Compound	Space group	System	Functional	Remark	Result
Ru4ZnP2	Pnma	-	r2SCAN meta-GGA	-	formation energy per atom -0.5 eV atom⁻¹
AgInSe2 (AISe)	R3m	-	r2SCAN + spin-orbit coupling	The undoped crystal's own electrons and holes change the coefficient by 10 μV/K or more up to 10²⁰ per cm³ at 300 K, up to 10²¹ at 600 K and up to 10²¹ at 900 K, and the second set's often at heavier doping and lower temperature too. Those values, of which some even have their sign reversed, hang on the overlap, and on giving electrons and holes the same relaxation time. r2SCAN can close a real gap. HSE06 gives these bands no gap	intrinsic Seebeck coefficient along the a axis at room temperature -27 μV K⁻¹; intrinsic Seebeck coefficient along the a axis at 600 K -18 μV K⁻¹; intrinsic Seebeck coefficient along the a axis at 900 K -10 μV K⁻¹; c-axis Seebeck coefficient αc (undoped, T = 300 K) -72 μV K⁻¹; c-axis Seebeck coefficient αc (undoped, T = 600 K) -77 μV K⁻¹; c-axis Seebeck coefficient αc (undoped, T = 900 K) -74 μV K⁻¹
FeNiCu2	I-4m2	in the FePtCu2 lattice	DFT-LDA	-	orbital moment of the most magnetic element 0.094 Bohr magnetons
ScSbO3	C2/c	-	r2SCAN meta-GGA	-	n-type DOS effective mass 0.74 mₑ; effective density of states for electrons at room temperature 1.6e+19 per cm³; spacing of the two lowest CBs 0.31 eV; hole effective mass mp* 3.1 mₑ; hole DOS effective mass 8.9 mₑ; hole effective density of states (Nv) at room temperature 6.6e+20 per cm³
RuH (ruthenium monohydride)	Fm-3m	(110) facet, 5.6-Å-thick slab	PBEsol+DMFT	-	max. long-lived d moment (PM state) 0.268 Bohr magnetons; largest instantaneous d-shell magnetic moment 1.622 Bohr magnetons; m*/m_band 1.313
SrCa2WO6	R3	-	r2SCAN meta-GGA	-	effective mass of electrons in the (001) plane 12 mₑ; c-axis electron effective mass 4.0 mₑ
Ba2GaAl4Ge3	P-4m2	-	r2SCAN meta-GGA	-	reflectivity at 450 nm 56 %; reflectivity at 550 nm 57 %; reflectivity at 633 nm 54 %; reflectivity at 650 nm 54 %
LiCa2CuO4	P4/mmm	-	DFT (PBEsol)	-	Hill shear modulus 62.46 GPa; VRH Young's modulus 158.4 GPa; c11 304.7 GPa; c12 58.19 GPa; c13 28.18 GPa; c33 209.1 GPa